Calculated properties

formula & symmetry & functional & remark & result \\
\hline
CaGaSiSr & Amm2, No. 38 & PET-MAD-S 1.6 (machine-learned potential) & - & unit cell volume 218.2 Å³; number of formula units Z 2 \\
V2CrRu3 & Cmmm & r²SCAN & - & unit-cell volume (Z = 2) 161.0 Å³ \\
In$_{2}$LiN$_{2}$ & P6$_{3}$/mmc, No. 194 & r²SCAN & - & unit-cell volume 285.2 Å³; number of formula units Z 4 \\
Cu$_{2}$MgO$_{4}$ & P-1, No. 2 & r²SCAN & - & cell volume 78.05 Å³; number of atoms in the cell 7 \\
GeN & P-3m1, No. 164 & r2SCAN+rVV10 & - & conventional cell volume 54.16 Å³; number of atoms in the cell 4; volume per atom 13.54 Å³ \\
AsNb & I4$_{1}$md, No. 109 & PBEsol & - & unit cell volume 138.4 Å³; number of atoms in the cell 8 \\
GaGeKS$_{4}$ & I-4, No. 82 & PBEsol & - & unit cell volume (Z = 2) 356.6 Å³; volume per atom 25.47 Å³ \\
SSn$_{2}$Te & P4/mmm, No. 123 & PBEsol & - & unit cell volume 110.9 Å³; number of formula units Z 1 \\
In$_{2}$N$_{4}$SSeTi$_{8}$ & Imm2, No. 44 & r²SCAN & - & unit-cell volume 433.2 Å³; number of formula units Z 2; volume per atom 13.54 Å³ \\
MgLa2FeO6 & R-3 & r²SCAN & doubtful & unit cell volume (hexagonal axes, 30 atoms) 355.3 Å³ \\
Pt$_{2}$Sb$_{3}$Sn & P2$_{1}$, No. 4 & r²SCAN & - & volume of the conventional unit cell (12 atoms) 276.7 Å³ \\
Be4GaSbTe4 & Imm2 & r2SCAN+rVV10 & - & cell volume V 472.6 Å³; number of atoms in the cell 20 \\
Al$_{2}$O$_{6}$ScY & Pmc2$_{1}$, No. 26 & r²SCAN & - & unit cell volume 195.2 Å³; number of formula units Z 2; volume per atom 9.760 Å³ \\
Fe$_{2}$GaSb & P-6m2, No. 187 & r²SCAN & - & cell volume 69.16 Å³; number of atoms in the cell 4 \\
Ag$_{12}$NbSb$_{2}$Zr & I4/mmm, No. 139 & r²SCAN & - & volume of the conventional unit cell 603.3 Å³; number of atoms in the cell 32 \\
CoIrSi$_{2}$ & Pmc2$_{1}$, No. 26 & MACE-MPA-0 (machine-learned potential) & - & unit cell volume 104.2 Å³; number of formula units Z 2 \\